Within r²SCAN with HSE06 band edges, the AlN(0001)/Zr$_{3}$Ir interface (remark: this method failed its lab check) is found to have an electron Schottky barrier of 3.03 eV and a hole Schottky barrier of 2.58 eV. Within r²SCAN+rVV10 with HSE06 band edges, the IrTe$_{2}$/monolayer antimonene junction (remark: this method failed a lab check: a barrier's change between two contacts, against spectra) is found to have an electron Schottky barrier of 0.942 eV and a hole Schottky barrier of 0.528 eV. Within r²SCAN+rVV10 with HSE06 band edges, V(110) (Im-3m) on ZnGeO$_{3}$(0001) (R-3) (remark: this method failed a lab check: a barrier's change between two metals on one substrate) is found to have an electron Schottky barrier of 0.08 eV and a hole Schottky barrier of 4.38 eV. the Pb(111)/monolayer MoTe$_{2}$ junction was studied in r²SCAN+rVV10 with HSE06 band edges (remark: this method failed a lab check: a barrier's change between two contacts, against spectra), where its electron Schottky barrier equals 0.499 eV and its hole Schottky barrier equals 0.877 eV.